First-principles data

tetragonal CsRbCaH4 (I4mm) by r2SCAN => mean net atomic charge of Cs from Bader analysis 0.76 e, mean net atomic charge of Rb from Bader analysis 0.80 e, mean net atomic charge of Ca from Bader analysis 1.50 e, mean net atomic charge of H from Bader analysis -0.76 e
tetragonal Ni2PtAu (P4/nmm) by r2SCAN => mean net atomic charge of Ni from Bader analysis 0.31 e, mean net atomic charge of Pt from Bader analysis -0.43 e, mean net atomic charge of Au from Bader analysis -0.19 e
triclinic KHg2ScCl8 (P-1) by r2SCAN+rVV10 => mean net atomic charge of K from Bader analysis 0.87 e, mean net atomic charge of Hg from Bader analysis 0.94 e, mean net atomic charge of Sc from Bader analysis 2.02 e, mean net atomic charge of Cl from Bader analysis -0.59 e
trigonal LiTlThCl6 (P-31c) by r2SCAN+rVV10 => mean net atomic charge of Li from Bader analysis 0.92 e, mean net atomic charge of Tl from Bader analysis 0.79 e, mean net atomic charge of Th from Bader analysis 2.62 e, mean net atomic charge of Cl from Bader analysis -0.72 e
Sr2Pd4AuAs3 (P-4m2) by r2SCAN => mean net atomic charge of Sr from Bader analysis 1.45 e, mean net atomic charge of Pd from Bader analysis -0.35 e, mean net atomic charge of Au from Bader analysis -0.46 e, mean net atomic charge of As from Bader analysis -0.35 e
monoclinic Na2CeTiCl8 (P2/m) by r2SCAN+U+rVV10 => mean net atomic charge of Na from Bader analysis 0.89 e, mean net atomic charge of Ce from Bader analysis 2.09 e, mean net atomic charge of Ti from Bader analysis 1.94 e, mean net atomic charge of Cl from Bader analysis -0.73 e
triclinic C26H29HgNO3 (P1) by r2SCAN+rVV10 => mean net atomic charge of N from Bader analysis -1.08 e, mean net atomic charge of H from Bader analysis 0.03 e, mean net atomic charge of Hg from Bader analysis 0.58 e, mean net atomic charge of C from Bader analysis 0.12 e, mean net atomic charge of O from Bader analysis -1.14 e
orthorhombic CrRh (Pmma) by r2SCAN => mean net atomic charge of Cr from Bader analysis 0.82 e, mean net atomic charge of Rh from Bader analysis -0.82 e